crystal & symmetry & case & functional & cell volume per atom [Å³ per atom] \\
\hline
InFeMn$_7$Nb$_3$ & P3m1, trigonal & - & r2SCAN & 14.4 \\
CuCd$_2$MgO$_4$ & Cmmm, orthorhombic & - & SevenNet-0 (machine-learned potential) & 12.2 \\
ordered Ba$_{0.5}$Ca$_{0.5}$TiO$_3$ & I4mm, tetragonal & - & r2SCAN+rVV10 & 12.3 \\
In4Ga2AlP7 & R3m & -0.5% uniaxial strain along [1-100] & PBEsol & 23.1 \\